Formula  Symmetry  Theory  Result
ZnZrSc4  P4/mmm, No. 123  HSE06  unit cell volume (6 atoms) 137.7 Å³; volume per atom 22.94 Å³
scheelite-type MoCaO4  -  B3LYP  unit cell volume 323.8 Å³; number of formula units Z 4; volume per atom 13.49 Å³
W2Co3PtNi2  Pmm2  HSE06  unit cell volume (8 atoms) 95.79 Å³; volume per atom 11.97 Å³
CaPt6B2  P6/mmm  r2SCAN  unit cell volume (Z = 1) 146.9 Å³; volume per atom 16.33 Å³
RbCsS  Pnma, No. 62  r2SCAN+rVV10  unit cell volume 436.0 Å³; number of atoms in the cell 12
9R-RuBaO3  -  HSE12s+SOC  unit cell volume (hexagonal axes) 614.6 Å³; number of atoms in the cell 45
CuHf2C  P63/mmc, No. 194  r2SCAN  unit cell volume (8 atoms) 122.6 Å³
Sn2ScRbO6  C2/m, No. 12  r2SCAN+rVV10  unit cell volume (40 atoms) 596.8 Å³
IrMnHf2  Fm-3m, No. 225  PBEsol  unit cell volume 256.4 Å³; number of atoms in the cell 16; volume per atom 16.03 Å³
Sn5Si7  Cm, No. 8  r2SCAN  unit cell volume (Z = 2) 617.9 Å³
K2Na2MgZn3P4  Fmm2  PBEsol+U  unit cell volume 1001 Å³; number of formula units Z 4
ReMnSi  P-3m1  r2SCAN  unit cell volume (Z = 2) 77.94 Å³